Formula, Space group, Theory, Remark, Result
Ag2ZnAsSeS3, P1, r2SCAN, -, cell volume V (Z = 1) 183.2 Å³
CsFeS2, Immm, PBE, doubtful: it relaxed to a cell whose proportions differ from the given one's by over 8%, cell volume V 476.4 Å³; number of atoms in the cell 16